Computed values

compound & space group & system & method & remark & result & experiment \\
\hline
Na6VPS8 & P-4 & - & HSE06 & - & theoretical bandgap energy 2.54 eV & - \\
GaAs & - & V$_{As}$-mediated P$_{As}$ diffusion, charge state +1 & RPA+ on HSE06's orbitals & this method missed its lab check & energy barrier for migration in three dimensions 2.59 eV & - \\
CaPbHf$_{2}$O$_{6}$ & Imm2, orthorhombic & +3% biaxial strain in the (100) plane, other dimensions held & B1WC & - & theoretical minimum vertical band gap 4.529 eV & - \\
C15 LuCo$_{2}$ & - & - & r2SCAN & - & Lu 5d orbital occupancy per atom 2.4; barycentre of the filled part of the Lu 5d band referenced to the Fermi energy -2.60 eV; Lu 4f orbital occupancy per atom 14; barycentre of the filled part of the Lu 4f band referenced to the Fermi energy -4.46 eV; Co 3d orbital occupancy per atom 7.8; barycentre of the filled part of the Co 3d band referenced to the Fermi energy -2.31 eV & - \\
AlTiVO$_{6}$ & P4$_{2}$nm, tetragonal & - & r2SCAN & - & r2SCAN band gap without spin-orbit coupling 1.41 eV & - \\
C6H6AgLiN4 & P21/c & - & r2SCAN+rVV10 & - & H 1s orbital occupancy per atom 0.6; mean energy of the filled hydrogen 1s states measured from the valence band edge -5.69 eV & - \\
Ge$_{2}$V$_{2}$O$_{7}$ & C2/c, monoclinic & - & r2SCAN+U & - & effective mass of electrons along the crystallographic b axis 5.5 m0; electron m* at 23° relative to the a–b plane normal 6.7 m0; electron effective mass in a direction tilted 23 degrees from the a axis 44 m0 & - \\
CaHfO$_{3}$ & R$\bar{3}$c, rhombohedral & - & r2SCAN & - & ΔE$_{f}$ -3.62 eV/atom & CaHfO3 (Pnma): formation enthalpy -425.1 kcal/mol (298 K) \\